[GGA-PBE] Al3BP4 [P-43m]: enthalpy of mixing ΔH_mix from the F-43m end members BP and AlP = 164.6 meV/atom